Computed values

* orthorhombic ZrPO3N in Ima2: r2SCAN+D4 cell volume V (Z = 4) 259.2 Å³, volume per atom 10.80 Å³
* rhombohedral Tl3CrSb3S8 in R-3m: r2SCAN+rVV10 cell volume V (hexagonal axes) 1134 Å³, number of formula units Z 3
* α-cesium antimony chloride in P321: DFT (r2SCAN) cell volume V (14 atoms) 476.3 Å³
* tetragonal MgCdZn2O4 in I-42m: DFT (r2SCAN) cell volume V (16 atoms) 204.5 Å³, volume per atom 12.78 Å³
* BaAgAuSe2 in Cmme: r2SCAN+SOC cell volume V (20 atoms) 512.9 Å³
* tetragonal Ti4O5 in I4/m: DFT-LDA cell volume V 171.9 Å³, number of atoms in the cell 18
* tetragonal Cd2TeS in P4/mmm: DFT (PBEsol) cell volume V 93.63 Å³, number of atoms in the cell 4
* In3P2As in I-4m2: MACE-MPA-0 (machine-learned potential) cell volume V (12 atoms) 331.3 Å³, volume per atom 27.61 Å³
* tetragonal Ba2Ca2As2O in I4/mmm: SevenNet-0 (machine-learned potential) cell volume V (Z = 2) 382.6 Å³
* tetragonal AlInN2 in P-4m2: DFT (r2SCAN) cell volume V (4 atoms) 51.14 Å³, volume per atom 12.78 Å³
* orthorhombic ZnRe2N4 in Pnnm: DFT (r2SCAN) cell volume V 152.3 Å³, number of formula units Z 2
* cubic ScNi2Al in Fm-3m: DFT (r2SCAN) cell volume V 216.5 Å³, number of formula units Z 4, volume per atom 13.53 Å³
* tetragonal AgBiSiSe4 in I-4: MS2 cell volume V 382.9 Å³, number of atoms in the cell 14
* tetragonal Y3Si6N11 in P4bm: DFT (PBEsol) cell volume V 474.0 Å³, number of atoms in the cell 40
* orthorhombic NbTaB2 in Pmc21: DFT-LDA cell volume V 88.16 Å³, number of formula units Z 2
* monoclinic TlCu3Se2 in C2/m: DFT (r2SCAN) cell volume V 472.4 Å³, number of atoms in the cell 24